Computed values

CsPaO3 (Pm-3m) | DFT-HSE06 | unit cell volume 85.90 Å³ | number of atoms in the cell 5
dihafnium nitride (Hf2N) (Pnnm) | DFT-r2SCAN | unit cell volume 91.92 Å³ | number of atoms in the cell 6
TiTa4Se8 (P63/mmc) | DFT-r2SCAN | unit cell volume (Z = 2) 544.4 Å³
titanium(III) oxide (Ti2O3) (C2/m) | r2SCAN+U | unit cell volume 222.0 Å³ | number of formula units Z 4
ZnPbSn2P3Sb (P1) | PBE0 | unit cell volume (8 atoms) 218.9 Å³
Ge3Sc2Se3Te3 (C2/m) | SevenNet-l3i5 (machine-learned potential) | unit cell volume (Z = 2) 563.5 Å³
IrW3O8 (Immm) | DFT-PBEsol | unit cell volume (Z = 2) 265.4 Å³
manganese sulfate (MnSO4) (I41/amd) | r2SCAN+U | unit cell volume 266.4 Å³ | number of formula units Z 4
La5AgTe4 (C2/m) | DFT-r2SCAN | unit cell volume (Z = 2) 675.4 Å³
Ca5Zn2O7 (C2/m) | DFT-PBEsol | unit cell volume (28 atoms) 348.7 Å³ | volume per atom 12.45 Å³
C7H5NO4 (P-1) | r2SCAN+rVV10 | unit cell volume 323.0 Å³ | number of atoms in the cell 34
SiGe (P63/mmc) | DFT-PBE | unit cell volume 74.31 Å³ | number of formula units Z 2